DFT results

r2SCAN+U run on Bi2NiAlO6 (space group R3) finished: electron mass m* in the basal (ab) plane = 3.5 m₀, effective electron mass in the c direction = 3.8 m₀